Simulation summary

r²SCAN+rVV10 run on ZrPu₃K₄S₈ (R3̄m) finished: n(S 3p) per atom summed over filled states = 4.8, centre of gravity of the occupied S 3p states with respect to the Fermi energy = -3.86 eV
r²SCAN+rVV10 run on C₃₂H₂₆CuN₈O₁₀ (P1̄) finished: n(N 2p) per atom summed over filled states = 3.6, occupied N 2p band centre relative to the VBM = -5.69 eV, n(H 1s) per atom summed over filled states = 0.6, occupied H 1s band centre relative to the VBM = -7.12 eV
r²SCAN run on CrCuGeS₄ (Imma) finished: n(Ge 4p) per atom summed over filled states = 2.1, n(S 3p) per atom summed over filled states = 4.6, occupied S 3p band centre relative to the VBM = -3.57 eV
r²SCAN run on La2Ag3Au2 (C2/m) finished: n(Au 5d) per atom summed over filled states = 9.6, centre of gravity of the occupied Au 5d states with respect to the Fermi energy = -4.92 eV
r²SCAN run on Ru₅CrTa₂B₂ (P4/mbm) finished: n(Ta 5d) per atom summed over filled states = 3.7, centre of gravity of the occupied Ta 5d states with respect to the Fermi energy = -3.11 eV, n(Cr 3d) per atom summed over filled states = 4.9, centre of gravity of the occupied Cr 3d states with respect to the Fermi energy = -2.27 eV, n(Ru 4d) per atom summed over filled states = 7.2, centre of gravity of the occupied Ru 4d states with respect to the Fermi energy = -3.23 eV
r²SCAN run on Pd₈Cr₂Si (Immm) finished: n(Cr 3d) per atom summed over filled states = 4.8, centre of gravity of the occupied Cr 3d states with respect to the Fermi energy = -1.67 eV, n(Pd 4d) per atom summed over filled states = 9.3, centre of gravity of the occupied Pd 4d states with respect to the Fermi energy = -2.91 eV, n(Si 3p) per atom summed over filled states = 2.6, centre of gravity of the occupied Si 3p states with respect to the Fermi energy = -4.54 eV
r²SCAN run on BaCaPt2Sn2 (P-3m1) finished: n(Sn 5p) per atom summed over filled states = 3.2, centre of gravity of the occupied Sn 5p states with respect to the Fermi energy = -2.52 eV
r²SCAN run on FeNiRuGe (F-43m) finished: n(Fe 3d) per atom summed over filled states = 6.6, centre of gravity of the occupied Fe 3d states with respect to the Fermi energy = -3.69 eV, n(Ni 3d) per atom summed over filled states = 8.9, centre of gravity of the occupied Ni 3d states with respect to the Fermi energy = -2.44 eV, n(Ru 4d) per atom summed over filled states = 7.6, centre of gravity of the occupied Ru 4d states with respect to the Fermi energy = -3.17 eV
r²SCAN run on MoPd5Cu4 (P4/mmm) finished: n(Mo 4d) per atom summed over filled states = 5.1, centre of gravity of the occupied Mo 4d states with respect to the Fermi energy = -2.62 eV, n(Pd 4d) per atom summed over filled states = 9.4, centre of gravity of the occupied Pd 4d states with respect to the Fermi energy = -2.91 eV, n(Cu 3d) per atom summed over filled states = 9.8, centre of gravity of the occupied Cu 3d states with respect to the Fermi energy = -2.16 eV
r²SCAN+rVV10 run on C₂₄H₁₆Cl₄Cu₂FeN₈ (P1̄) finished: n(N 2p) per atom summed over filled states = 3.4, occupied N 2p band centre relative to the VBM = -5.24 eV, n(H 1s) per atom summed over filled states = 0.6, occupied H 1s band centre relative to the VBM = -7.10 eV, n(Cl 3p) per atom summed over filled states = 5.0, occupied Cl 3p band centre relative to the VBM = -4.82 eV
r²SCAN run on In₅AuBa (P4/mmm) finished: n(Ba 5p) per atom summed over filled states = 5.9, centre of gravity of the occupied Ba 5p states with respect to the Fermi energy = -13.56 eV, n(Au 5d) per atom summed over filled states = 9.5, centre of gravity of the occupied Au 5d states with respect to the Fermi energy = -5.25 eV, n(In 5s) per atom summed over filled states = 1.4, centre of gravity of the occupied In 5s states with respect to the Fermi energy = -5.07 eV
r²SCAN run on Zn₃Pt₂MgLa₂ (Cm) finished: n(Zn 3d) per atom summed over filled states = 10, centre of gravity of the occupied Zn 3d states with respect to the Fermi energy = -7.26 eV
r²SCAN run on IrRu₃Zr₄ (Pmmm) finished: n(Zr 4d) per atom summed over filled states = 2.9, centre of gravity of the occupied Zr 4d states with respect to the Fermi energy = -3.27 eV, n(Ru 4d) per atom summed over filled states = 7.4, centre of gravity of the occupied Ru 4d states with respect to the Fermi energy = -3.00 eV, n(Ir 5d) per atom summed over filled states = 7.9, centre of gravity of the occupied Ir 5d states with respect to the Fermi energy = -3.74 eV
r²SCAN run on Sn₄ZnCu₃Ca₂ (P4̄m2) finished: n(Sn 5p) per atom summed over filled states = 3.5, centre of gravity of the occupied Sn 5p states with respect to the Fermi energy = -2.83 eV
r²SCAN+U run on CrAlCu₂O₄ (P3̄m1) finished: n(Cu 3d) per atom summed over filled states = 9.6, occupied Cu 3d band centre relative to the VBM = -1.68 eV, n(Al 3p) per atom summed over filled states = 0.7, occupied Al 3p band centre relative to the VBM = -5.88 eV, n(Cr 3d) per atom summed over filled states = 4.1, occupied Cr 3d band centre relative to the VBM = -3.07 eV
r²SCAN+rVV10 run on PaCs₂Br₂Cl₄ (C2/m) finished: n(Cs 5p) per atom summed over filled states = 6.0, occupied Cs 5p band centre relative to the VBM = -8.80 eV, n(Pa 6d) per atom summed over filled states = 2.2, n(Pa 5f) per atom summed over filled states = 1.8, occupied Pa 5f band centre relative to the VBM = -1.56 eV, n(Br 4p) per atom summed over filled states = 5.4